Computed values

| Compound | Space group | Case | Theory | Remark | Result |
|---|---|---|---|---|---|
| CH₃Cl | P2₁/c | - | HSE06+D3(BJ) | - | V/N 12.9 A^3/atom |
| Mn₃P₄Ru₃Zn | P6̄m2 | - | DFT (r2SCAN) | - | V/N 13.3 A^3/atom |
| AlF₆In₂Na | Fm3̄m | - | DFT (r2SCAN) | - | E_f -2.87 eV/atom |
| AuSn₂ | I4/mcm | - | DFT (r2SCAN) | - | electronic density of states at the Fermi level N(E_F) 0.35 per eV per atom |
| BaFe₂GdO₅ | Pmma | absolute temperature 300 K | r2SCAN+U | - | κ_L along a in a single 100 nm grain 2.5 W m-1 K-1; single-grain lattice thermal conductivity κ_l (b axis, 100 nm grain) 3.5 W m-1 K-1; c-axis κ_ph within one 100 nm crystallite 2.2 W m-1 K-1 |
| F₂NiO₂Sr₂ | I4/mmm | - | WC | without LO-TO splitting | ω_max(Γ) 496 cm⁻¹ |
| HfNiCuSi2 | I-4m2 | - | DFT (r2SCAN) | - | plasma frequency 4.4 eV; ⟨v_F²⟩^(1/2) 0.64 ×10⁶ m/s; logarithmic moment ω_ln of the Eliashberg function 20 meV; λ-weighted rms phonon frequency √⟨ω²⟩ 27 meV; λ⟨ω²⟩ 140 meV²; λ-weighted median phonon energy 17 meV |
| amorphous Si₀.₄₄C₀.₂₁H₀.₃₅ (ρ = 1.864 g/cm³) | - | - | r2SCAN+rVV10 | a learned potential made the glass; the alloy has partly unmixed | harmonic heat capacity at 500 K 1.17 J g⁻¹ K⁻¹; harmonic heat capacity at 600 K 1.26 J g⁻¹ K⁻¹ |
| GeIr₂Li₂SnZr₂ | P4̄m2 | - | r2SCAN shifted to the HSE06 gap | - | long-wavelength refractive index 3.85; electronic part of the relative permittivity (ε_el) 14.8; index of refraction n for 589 nm light 4.54; Δn(λ → ∞) 0.013; 589 nm birefringence 0.043; direct-transition absorption onset at α = 1 × 10⁴ cm⁻¹ 2.54 eV |
| Sr5Bi3O12 | P-1 | - | DFT (r2SCAN) | - | V/N 15.4 A^3/atom |
| AgBiP₂S₆ | P1̄ | vacancy on the P sublattice, 2i site, fractional coordinates 0.06, 0.39, 0.93, growth regime where this defect forms most readily | r2SCAN+rVV10 with HSE06 band edges | further charges may be stable | ΔH_f (E_F = E_VBM + E_g/2) 1.25 eV |
| Rh₃S₄V | P4̄3m | - | DFT (r2SCAN) | - | mean imaginary part of the interband dielectric function from 800 to 2500 nm 24 |